Calculated properties

Calculations on NpS2Br2 (C2/m) with r2SCAN+rVV10 yield a field gradient Vzz (Br) of -9.32 ×10²¹ V/m², a field gradient's asymmetry (Br) of 0.69, a quadrupole coupling size (Br) of 69.5 MHz and a highest NQR line (Br) of 37.4 MHz. With r2SCAN, we obtain for Y12Co6Ag (Im-3) a field gradient Vzz (Y) of -4.61 ×10²¹ V/m², a field gradient Vzz (Co) of 5.04 ×10²¹ V/m², a field gradient's asymmetry (Co) of 0.76, a quadrupole coupling size (Co) of 51.2 MHz and a highest NQR line (Co) of 10.3 MHz. With r2SCAN+rVV10, we obtain for KNbI3Cl3 (R3m) a field gradient Vzz (K) of 0.21 ×10²¹ V/m², a field gradient's asymmetry (K) of 0.00, a quadrupole coupling size (K) of 0.304 MHz, a highest NQR line (K) of 0.152 MHz, a field gradient Vzz (Nb) of 0.017 ×10²¹ V/m² and a field gradient's asymmetry (Nb) of 0.00. With r2SCAN, we obtain for Sc2Rh2In (Immm) a field gradient Vzz (In) of 23.7 ×10²¹ V/m², a field gradient's asymmetry (In) of 0.62, a quadrupole coupling size (In) of 442 MHz and a highest NQR line (In) of 71.4 MHz.